First-principles data

formula, space group, case, method, remark, result, expt.
Ba6SrZr(BO3)6, "R-3, #148", holes, r²SCAN + SOC, "The holes are so heavy that they may hop rather than move in bands, which the calculation assumes", 900 K Seebeck coefficient when doped to 1e+18 carriers per cubic centimeter 827 μV/K; 900 K Seebeck coefficient when doped to 1e+19 carriers per cubic centimeter 629 μV/K; 900 K Seebeck coefficient when doped to 1e+20 carriers per cubic centimeter 430 μV/K; 900 K Seebeck coefficient when doped to 1e+21 carriers per cubic centimeter 231 μV/K, -
HoPaN2Se, I4mm, -, HSE06, 4f levels left out, calculated minimum direct energy gap 2.66 eV; calculated E_g (with SOC) 2.31 eV; calculated E_g^dir (with SOC) 2.40 eV, -
RbGeBr3, "Pna21, #33", holes, r²SCAN + SOC, -, peak thermoelectric power factor per relaxation time at 300 K 2.3 ×10¹⁰ W/(m K² s); peak thermoelectric power factor per relaxation time at 600 K 6.1 ×10¹⁰ W/(m K² s); peak thermoelectric power factor per relaxation time at 900 K 11 ×10¹⁰ W/(m K² s), -
amorphous As10Ge9In8Te73, -, -, r²SCAN+rVV10, a learned potential made the glass, average Born effective charge of As 1.25 e; average Born effective charge of Ge 2.01 e; average Born effective charge of In 2.89 e; average Born effective charge of Te -0.74 e, -
Ni(001) on TiO2(101) (rutile type), -, -, r²SCAN+rVV10, this method failed a lab check: a work of adhesion's change between two substrates, interfacial work of separation 1.81 J/m^2; work of adhesion (capped at twice the metal surface energy) 1.81 J/m^2; wetting angle 112 degrees, "Ni on TiO2: work of adhesion = 1.76 J/m² (liquid metal, sessile drop)"
GeSe, "R3m, #160", -, r²SCAN shifted to the HSE06 gap, -, long-wavelength refractive index 4.38; high-frequency dielectric constant ε_∞ 19.2; real part of the complex refractive index at 589 nm 4.94; long-wavelength birefringence 0.143; optical birefringence at 589 nm 1.066; optical absorption edge at 1 μm⁻¹ (direct transitions only) 0.90 eV, GeSe (Pnma): refractive index = 4.25 (at 589 nm)
InAs2Se6, "C2/c, #15", -, r²SCAN+rVV10, -, formation energy relative to the convex hull 109 meV per atom; atomization energy per atom 2.93 eV atom⁻¹; crystallographic density D_x 4.45 g cm⁻³, -
CuIn2AsSe2, "I-4m2, #119", -, r²SCANh, -, volume 25.7 Å³/atom, -